DFT results

DFT-HSE06 run on NaCdF4 in P21/c finished: calculated Eg = 1.5 eV
DFT-r2SCAN run on Tb2FeSi2 in C2/m finished: mean E_vac for a set of vacancies = 2.04 eV